DFT results

Formula & Symmetry & Theory & Result \\
\hline
Ba3 N2 Si2 & P2$_{1}$/m & r2SCAN+rVV10 & unscreened plasma frequency 1.92 eV; rms band velocity at the Fermi level 4.10 ×10⁵ m/s; product of resistivity and mean free path 55.0 ×10⁻¹⁶ Ω m²; minimum unscreened plasma frequency 0.39 eV; max. plasma freq. 3.22 eV; resistivity–mean free path product along the best axis 19.4 ×10⁻¹⁶ Ω m² \\
Au3 Pd6 Pt1 & Pbam & r2SCAN & theoretical E$_{g}$ 0.00 eV \\